Simulation summary

olivine dicobalt silicate | r2SCAN+U | total magnetic moment per atom 0.00 μB per atom
Ga1 La1 Pt2 Sc1 (I-4m2) | r²SCAN | reflection dip wavelength λ_dip 460 nm | reflectance R(λ_dip) 33 %
Na2BeO2 (sodium beryllate) (P2_1/c) | r²SCAN | pressure derivative of the band gap 74.7 meV/GPa | theoretical volumetric deformation potential of the energy gap -4.51 eV | theoretical logarithmic volume derivative of the minimum direct bandgap -4.55 eV | bulk modulus under hydrostatic loading 60.4 GPa
(010) Al1 La2 O6 Rh1 surface (Pmc2_1) | r²SCAN | γ_surf 1.47 J/m^2
MgHg2Cl6 (P-1) | r2SCAN+rVV10 | hole DOS mass m_dh 3.3 m₀ | hole effective density of states (Nv) at room temperature 1.5e+20 cm^-3 | splitting of the top two valence bands 0.01 eV
Ac1 Cu1 O1 S1 (P4/nmm) | r²SCAN | distance to the convex hull 0.0 meV/atom | atomization energy per atom 5.54 eV per atom | calculated density 7.74 g/cm³ | formation energy per atom including spin-orbit coupling -2.233 eV per atom
Np1 O6 Rb2 (Immm) | r²SCAN | distance to the convex hull 97 meV/atom | atomization energy per atom 4.56 eV per atom | calculated density 4.81 g/cm³ | formation energy per atom including spin-orbit coupling -2.038 eV per atom
Al3 Ga4 (P6_3/m) | r²SCAN | intraband plasma frequency 6.41 eV | rms electron group velocity at E_F 9.45 ×10⁵ m/s | figure of merit ρ_0λ 12.1 ×10⁻¹⁶ Ω m² | min. plasma freq. 5.07 eV | max. plasma freq. 8.47 eV | resistivity scaling figure of merit ρλ for the best axis 7.19 ×10⁻¹⁶ Ω m²
Cs3LaNp2Se6 (C2/m) | r2SCAN+rVV10 | μ_0M_s 0.22 T
Ca3CdS4 (Pmmm) | HSE | theoretical direct band gap 3.228 eV | median energy of optical transitions 7.202 eV
Mn1 O4 Sn1 (I-4m2) | r2SCAN+U | Mn 3d PDOS at E_F (states/eV/Mn atom) 0.001 | Sn 5s PDOS at E_F (states/eV/Sn atom) 0.00 | Sn 5p PDOS at E_F (states/eV/Sn atom) 0.001 | O 2p PDOS at E_F (states/eV/O atom) 0.024
melt-quenched amorphous antimony-tellurium (15 at.% Sb and 85 at.% Te) | r2SCAN+rVV10 (remark: a learned potential made the glass; this method failed its lab check; its conductivities tend to be low) | κ_AF(100 K) 0.142 W/(m K) | κ_AF(150 K) 0.147 W/(m K) | κ_AF(200 K) 0.149 W/(m K) | κ_AF(250 K) 0.150 W/(m K) | κ_AF(400 K) 0.151 W/(m K) | κ_AF(500 K) 0.151 W/(m K)
KGdMgTe3 (Cmcm) | r2SCAN+rVV10 | distance to the convex hull 30 meV/atom | atomization energy per atom 3.83 eV per atom | calculated density 4.87 g/cm³ | formation energy per atom including spin-orbit coupling -1.398 eV per atom
Li2PdTeO6 (Pnn2) | HSE | theoretical E_gap 3.18 eV
B1 columbium carbide, indium atom occupying a niobium lattice site (InNb), 1 of 16 replaced | PBEsol+DMFT | maximum dynamically screened moment of a d shell in the paramagnetic state 0.083 Bohr magnetons | maximum short-time (τ = 0) d-shell moment 1.655 Bohr magnetons
Ag25 Bi3 O18 (P-3), vacant oxygen site (VO), 6g position (0.08, 0.17, 0.7), host decomposition products as atomic reservoirs | r2SCAN with HSE06 band edges (remark: further charges may be stable; From another starting structure this defect rearranged the whole cell, so a lower form exists, its energies are upper limits, and its levels may be wrong) | formation energy with the Fermi level at midgap 0.68 eV